First-principles data

CsFeO2 [Fd-3m, No. 227] (start: r²SCAN) was studied in spin-polarised G0W0@r²SCAN, where its margin from the conduction edge up to the lowest empty d level by G0W0 from r2SCAN equals 0.00 eV.